First-principles data

Task: estimate the r²SCAN+rVV10 result for Rb2BaPaSe4 (P2/m).
Answer: me* (DOS) 8.2 m_e, CB effective density of states at room temperature 5.8e+20 per cm³, E(next same-spin CB) − E(lowest CB) 0.03 eV, hole density-of-states effective mass 24 m_e, valence band effective density of states Nv at room temperature 2.9e+21 per cm³ and energy offset ΔE to the next same-spin valence band 1.37 eV

Task: estimate the r²SCAN+U result for monoclinic Ca2 Fe1 O6 Ta1 (#11).
Answer: me* (DOS) 6.6 m_e, CB effective density of states at room temperature 4.2e+20 per cm³, E(next same-spin CB) − E(lowest CB) 0.00 eV, mh* 1.9 m_e, hole density-of-states effective mass 4.2 m_e and valence band effective density of states Nv at room temperature 2.1e+20 per cm³

Task: estimate the r²SCAN+rVV10 result for monoclinic K2 Pm1 Se4 Sm1 (#10).
Answer: me* (DOS) 1.2 m_e, CB effective density of states at room temperature 3.4e+19 per cm³, energy separation to the next conduction band 0.01 eV, mh* 0.74 m_e, hole density-of-states effective mass 1.4 m_e and valence band effective density of states Nv at room temperature 4e+19 per cm³

Task: estimate the r²SCAN+rVV10 result for K2SmBiSe4 (P2/m).
Answer: me* (DOS) 0.64 m_e, CB effective density of states at room temperature 1.3e+19 per cm³, energy separation to the next conduction band 0.45 eV, mh* 1.1 m_e, hole density-of-states effective mass 3.9 m_e and valence band effective density of states Nv at room temperature 1.9e+20 per cm³

Q: What does DFT (r2SCAN) give for triclinic Ba1 O14 P4 Rh2 (#2)?
A: The me* (DOS) is 5.2 m_e, the CB effective density of states at room temperature is 3e+20 per cm³, the energy separation to the next conduction band is 0.07 eV, the mh* is 4.8 m_e, the hole density-of-states effective mass is 7.7 m_e and the valence band effective density of states Nv at room temperature is 5.4e+20 per cm³.

Q: What does DFT (r2SCAN) give for triclinic Mo10 Na6 O33 (#2)?
A: The me* (DOS) is 7.1 m_e, the CB effective density of states at room temperature is 4.8e+20 per cm³, the energy separation to the next conduction band is 0.00 eV, the mh* is 9.9 m_e, the hole density-of-states effective mass is 6.8 m_e and the valence band effective density of states Nv at room temperature is 4.5e+20 per cm³.

Q: What does r²SCAN+rVV10 give for C12H10Br4 (P-1)?
A: The me* (DOS) is 5.7 m_e, the CB effective density of states at room temperature is 3.4e+20 per cm³, the energy separation to the next conduction band is 0.02 eV, the mh* is 3.9 m_e, the hole density-of-states effective mass is 5.6 m_e and the valence band effective density of states Nv at room temperature is 3.3e+20 per cm³.

Q: What does r²SCAN+U give for orthorhombic CmVO₃ (#62)?
A: The me* (DOS) is 5.6 m_e, the CB effective density of states at room temperature is 3.3e+20 per cm³, the E(next same-spin CB) − E(lowest CB) is 0.00 eV, the absolute energy difference between the majority- and minority-spin conduction band edges is 1.05 eV, the mh* is 3.9 m_e and the hole density-of-states effective mass is 2.8 m_e.

Q: What does r²SCAN+rVV10 give for monoclinic Na2 Sc2 Se6 U1 (#12)?
A: The me* (DOS) is 9.7 m_e, the CB effective density of states at room temperature is 7.6e+20 per cm³, the E(next same-spin CB) − E(lowest CB) is 0.13 eV, the mh* is 5.1 m_e, the hole density-of-states effective mass is 4.3 m_e and the valence band effective density of states Nv at room temperature is 2.2e+20 per cm³.

Q: What does r²SCAN+U give for HfVSi2O7 (C2)?
A: The me* (DOS) is 0.86 m_e, the CB effective density of states at room temperature is 2e+19 per cm³, the E(next same-spin CB) − E(lowest CB) is 0.50 eV, the hole density-of-states effective mass is 27 m_e, the valence band effective density of states Nv at room temperature is 3.6e+21 per cm³ and the energy offset ΔE to the next same-spin valence band is 0.00 eV.

Q: What does r²SCAN+rVV10 give for monoclinic C₁₀H₈Br₂Fe (#4)?
A: The me* (DOS) is 8.5 m_e, the CB effective density of states at room temperature is 6.2e+20 per cm³, the energy separation to the next conduction band is 0.00 eV, the mh* is 44 m_e, the hole density-of-states effective mass is 18 m_e and the valence band effective density of states Nv at room temperature is 1.9e+21 per cm³.

Q: What does r²SCAN+rVV10 give for monoclinic Ge1 Li2 Te4 U1 (#10)?
A: The me* (DOS) is 4.1 m_e, the CB effective density of states at room temperature is 2.1e+20 per cm³, the E(next same-spin CB) − E(lowest CB) is 0.16 eV, the mh* is 0.80 m_e, the hole density-of-states effective mass is 2.0 m_e and the valence band effective density of states Nv at room temperature is 7.2e+19 per cm³.

Q: What does r²SCAN+rVV10 give for monoclinic C₂H₈CaN₈O₆ (#15)?
A: The me* (DOS) is 16 m_e, the CB effective density of states at room temperature is 1.6e+21 per cm³, the energy separation to the next conduction band is 0.00 eV, the mh* is 9.6 m_e, the hole density-of-states effective mass is 6.5 m_e and the valence band effective density of states Nv at room temperature is 4.2e+20 per cm³.

Q: What does DFT (r2SCAN) give for rhombohedral In1 S6 Sc3 (#146)?
A: The me* (DOS) is 2.7 m_e, the CB effective density of states at room temperature is 1.1e+20 per cm³, the energy separation to the next conduction band is 0.51 eV, the mh* is 0.92 m_e, the hole density-of-states effective mass is 0.99 m_e and the valence band effective density of states Nv at room temperature is 2.5e+19 per cm³.

Q: What does r²SCAN+rVV10 give for rhombohedral Ba4 Cl1 F1 N2 (#166)?
A: The me* (DOS) is 1.4 m_e, the CB effective density of states at room temperature is 4e+19 per cm³, the energy separation to the next conduction band is 0.56 eV, the mh* is 3.9 m_e, the hole density-of-states effective mass is 8.5 m_e and the valence band effective density of states Nv at room temperature is 6.2e+20 per cm³.

Task: estimate the r²SCAN+rVV10 result for monoclinic Cs₂Mg(SCN)₄·2H₂O (#15).
Answer: me* (DOS) 3.5 m_e, CB effective density of states at room temperature 1.6e+20 per cm³, energy separation to the next conduction band 0.17 eV, mh* 21 m_e, hole density-of-states effective mass 17 m_e and valence band effective density of states Nv at room temperature 1.7e+21 per cm³